Computed values

DFT-r2SCAN run on GdOs2B2 (Fddd) finished: Gd 5d projected DOS at the Fermi level (states/eV per Gd atom) = 0.17, Gd 4f projected DOS at the Fermi level (states/eV per Gd atom) = 0.022, Os 5d projected DOS at the Fermi level (states/eV per Os atom) = 0.48, B 2p projected DOS at the Fermi level (states/eV per B atom) = 0.085
DFT-r2SCAN run on Sc8C3OS4 (R-3m) finished: Sc 3d projected DOS at the Fermi level (states/eV per Sc atom) = 0.41, C 2p projected DOS at the Fermi level (states/eV per C atom) = 0.053, O 2p projected DOS at the Fermi level (states/eV per O atom) = 0.030, S 3p projected DOS at the Fermi level (states/eV per S atom) = 0.046
DFT-r2SCAN run on BaSr2Re2O9 (R-3m) finished: Ba 5d projected DOS at the Fermi level (states/eV per Ba atom) = 0.068, Sr 4d projected DOS at the Fermi level (states/eV per Sr atom) = 0.060, Re 5d projected DOS at the Fermi level (states/eV per Re atom) = 1.35, O 2p projected DOS at the Fermi level (states/eV per O atom) = 0.19
DFT-r2SCAN run on ordered LaSn0.5Ge0.5 (P21/m) finished: La 5d projected DOS at the Fermi level (states/eV per La atom) = 1.03, La 4f projected DOS at the Fermi level (states/eV per La atom) = 0.072, Sn 5s projected DOS at the Fermi level (states/eV per Sn atom) = 0.010, Sn 5p projected DOS at the Fermi level (states/eV per Sn atom) = 0.27, Ge 4s projected DOS at the Fermi level (states/eV per Ge atom) = 0.011, Ge 4p projected DOS at the Fermi level (states/eV per Ge atom) = 0.25
DFT-r2SCAN run on KZrS2 (R-3m) finished: Zr 4d projected DOS at the Fermi level (states/eV per Zr atom) = 1.28, S 3p projected DOS at the Fermi level (states/eV per S atom) = 0.11
DFT-r2SCAN run on LaMgAg2 (Amm2) finished: La 5d projected DOS at the Fermi level (states/eV per La atom) = 1.75, La 4f projected DOS at the Fermi level (states/eV per La atom) = 0.15, Ag 4d projected DOS at the Fermi level (states/eV per Ag atom) = 0.064
r2SCAN+U run on Mo2O3F (Cmcm) finished: Mo 4d projected DOS at the Fermi level (states/eV per Mo atom) = 0.13, O 2p projected DOS at the Fermi level (states/eV per O atom) = 0.078, F 2p projected DOS at the Fermi level (states/eV per F atom) = 0.002
DFT-r2SCAN run on FeNiAs (Pm) finished: Fe 3d projected DOS at the Fermi level (states/eV per Fe atom) = 0.48, Ni 3d projected DOS at the Fermi level (states/eV per Ni atom) = 0.21, As 4s projected DOS at the Fermi level (states/eV per As atom) = 0.019, As 4p projected DOS at the Fermi level (states/eV per As atom) = 0.098
DFT-r2SCAN run on LaIn2 (Fd-3m) finished: La 5d projected DOS at the Fermi level (states/eV per La atom) = 1.04, La 4f projected DOS at the Fermi level (states/eV per La atom) = 0.082, In 5s projected DOS at the Fermi level (states/eV per In atom) = 0.026, In 5p projected DOS at the Fermi level (states/eV per In atom) = 0.36
DFT-r2SCAN run on CuInO3 (R3m) finished: Cu 3d projected DOS at the Fermi level (states/eV per Cu atom) = 0.70, In 5s projected DOS at the Fermi level (states/eV per In atom) = 0.017, In 5p projected DOS at the Fermi level (states/eV per In atom) = 0.011, O 2p projected DOS at the Fermi level (states/eV per O atom) = 0.29
r2SCAN+U run on Mn2OF3 (Amm2) finished: Mn 3d projected DOS at the Fermi level (states/eV per Mn atom) = 0.16, O 2p projected DOS at the Fermi level (states/eV per O atom) = 0.18, F 2p projected DOS at the Fermi level (states/eV per F atom) = 0.028
DFT-r2SCAN run on Ca2IrAl3 (R-3m) finished: Ca 3d projected DOS at the Fermi level (states/eV per Ca atom) = 0.34, Ir 5d projected DOS at the Fermi level (states/eV per Ir atom) = 0.55, Al 3p projected DOS at the Fermi level (states/eV per Al atom) = 0.38
r2SCAN+rVV10 run on AgSn2SeS3 (R-3m) finished: Ag 4d projected DOS at the Fermi level (states/eV per Ag atom) = 0.085, Sn 5s projected DOS at the Fermi level (states/eV per Sn atom) = 0.49, Sn 5p projected DOS at the Fermi level (states/eV per Sn atom) = 0.029, Se 4p projected DOS at the Fermi level (states/eV per Se atom) = 0.25, S 3p projected DOS at the Fermi level (states/eV per S atom) = 0.47
DFT-r2SCAN run on V6SiC3 (P21/m) finished: V 3d projected DOS at the Fermi level (states/eV per V atom) = 0.82, Si 3p projected DOS at the Fermi level (states/eV per Si atom) = 0.11, C 2p projected DOS at the Fermi level (states/eV per C atom) = 0.066
DFT-r2SCAN run on Sc3Au (Pnma) finished: Sc 3d projected DOS at the Fermi level (states/eV per Sc atom) = 0.25, Au 5d projected DOS at the Fermi level (states/eV per Au atom) = 0.027
DFT-r2SCAN run on YCo6As4 (P-6m2) finished: Y 4d projected DOS at the Fermi level (states/eV per Y atom) = 0.20, Co 3d projected DOS at the Fermi level (states/eV per Co atom) = 0.55, As 4s projected DOS at the Fermi level (states/eV per As atom) = 0.016, As 4p projected DOS at the Fermi level (states/eV per As atom) = 0.19
DFT-r2SCAN run on V4CrSi3 (I4/mcm) finished: V 3d projected DOS at the Fermi level (states/eV per V atom) = 0.95, Cr 3d projected DOS at the Fermi level (states/eV per Cr atom) = 0.60, Si 3p projected DOS at the Fermi level (states/eV per Si atom) = 0.090
DFT-r2SCAN run on ScFeZn11 (C2/m) finished: Sc 3d projected DOS at the Fermi level (states/eV per Sc atom) = 0.90, Fe 3d projected DOS at the Fermi level (states/eV per Fe atom) = 1.08, Zn 3d projected DOS at the Fermi level (states/eV per Zn atom) = 0.008
DFT-r2SCAN run on Y4CNS2 (P2/m) finished: Y 4d projected DOS at the Fermi level (states/eV per Y atom) = 0.35, C 2p projected DOS at the Fermi level (states/eV per C atom) = 0.070, N 2p projected DOS at the Fermi level (states/eV per N atom) = 0.041, S 3p projected DOS at the Fermi level (states/eV per S atom) = 0.047
DFT-r2SCAN run on La2Mg3Ag4 (Cmce) finished: La 5d projected DOS at the Fermi level (states/eV per La atom) = 1.75, La 4f projected DOS at the Fermi level (states/eV per La atom) = 0.14, Ag 4d projected DOS at the Fermi level (states/eV per Ag atom) = 0.050
DFT-r2SCAN run on Sc11Ga4Al9 (Cmmm) finished: Sc 3d projected DOS at the Fermi level (states/eV per Sc atom) = 0.58, Ga 4s projected DOS at the Fermi level (states/eV per Ga atom) = 0.008, Ga 4p projected DOS at the Fermi level (states/eV per Ga atom) = 0.15, Al 3p projected DOS at the Fermi level (states/eV per Al atom) = 0.11
DFT-r2SCAN run on Sr3Pd4Si4 (Immm) finished: Sr 4d projected DOS at the Fermi level (states/eV per Sr atom) = 0.36, Pd 4d projected DOS at the Fermi level (states/eV per Pd atom) = 0.25, Si 3p projected DOS at the Fermi level (states/eV per Si atom) = 0.56
DFT-r2SCAN run on HfCoRh4Zn2 (P4/mmm) finished: Hf 5d projected DOS at the Fermi level (states/eV per Hf atom) = 0.21, Co 3d projected DOS at the Fermi level (states/eV per Co atom) = 1.48, Rh 4d projected DOS at the Fermi level (states/eV per Rh atom) = 0.73, Zn 3d projected DOS at the Fermi level (states/eV per Zn atom) = 0.010
DFT-r2SCAN run on Ti2Pd9Sb (P4/mmm) finished: Ti 3d projected DOS at the Fermi level (states/eV per Ti atom) = 0.67, Pd 4d projected DOS at the Fermi level (states/eV per Pd atom) = 0.21, Sb 5s projected DOS at the Fermi level (states/eV per Sb atom) = 0.018, Sb 5p projected DOS at the Fermi level (states/eV per Sb atom) = 1.03